First-principles data

With PBEsol, at the ground state's structure, we obtain for RaCaSiO4 (No. 62) an estimated depth of Ce³⁺'s 5d level below the conduction band of 0.75 eV.
With r²SCAN+U, at the ground state's structure, we obtain for melilite-type La2Be2GeO7 an estimated depth of Ce³⁺'s 5d level below the conduction band of 0.32 eV.
With PBEsol, at the ground state's structure, we obtain for GdLu2Al5O12 (No. 122) an estimated depth of Ce³⁺'s 5d level below the conduction band of 0.70 eV.